Sr$_{2}$GeMnO$_{6}$ (P$\bar{3}$m1, trigonal); DFT (PBEsol) (remark: not the ground state); cell volume V (10 atoms): 123.6 Å³
Ti$_{4}$CN (Cmmm, orthorhombic); DFT (PBE); cell volume V (Z = 2): 153.6 Å³
alpha-quartz silica (P3$_{2}$21, trigonal); Tersoff (force field); cell volume V (Z = 3): 123.6 Å³; volume per atom: 13.74 Å³
uranyl metavanadate (UV$_{2}$O$_{8}$) (Pnma, orthorhombic); r2SCAN meta-GGA; cell volume V: 737.4 Å³; number of atoms in the cell: 44
BaYB$_{2}$O$_{6}$ (R$\bar{3}$, rhombohedral); WC; cell volume V (hexagonal axes): 424.5 Å³; number of formula units Z: 3; volume per atom: 14.15 Å³
monoclinic Co$_{4}$Al$_{13}$ (C2/m, monoclinic); r2SCAN meta-GGA; cell volume V: 1430 Å³; number of formula units Z: 6
Ba3Zn4Ge2 (C2/m); DFT (PBEsol); cell volume V: 482.1 Å³; number of atoms in the cell: 18
elpasolite Cs2NaBiF6 (Fm-3m, #225); PBEsol+D3(BJ); cell volume V (Z = 4): 736.0 Å³
Te$_{4}$SbAs$_{3}$I$_{4}$ (Cm, monoclinic); SevenNet-l3i5+D3(BJ) (machine-learned potential); cell volume V: 782.8 Å³; number of atoms in the cell: 24
ZrSnPtSeS$_{5}$ (Cm, monoclinic); rev-vdW-DF2; cell volume V: 393.0 Å³; number of formula units Z: 2
Sc4Ni6SiGe (P-3m1); r2SCAN meta-GGA; cell volume V (12 atoms): 166.5 Å³; volume per atom: 13.88 Å³
CuInSeS (Cc); HSE06 hybrid DFT; cell volume V: 370.2 Å³; number of formula units Z: 4
Mg$_{2}$In$_{2}$Bi (P4/mbm, tetragonal); r2SCAN+rVV10; cell volume V (Z = 2): 248.4 Å³
Cs$_{2}$LuScTe$_{4}$ (R$\bar{3}$m, rhombohedral); HSEsol; cell volume V (hexagonal axes): 859.5 Å³; number of atoms in the cell: 24
Pt2Si (I4/mmm); HISS; cell volume V (Z = 2): 90.84 Å³
Ti$_{2}$NbVO$_{8}$ (Cmm2, orthorhombic); DFT (PBEsol); cell volume V: 253.7 Å³; number of atoms in the cell: 24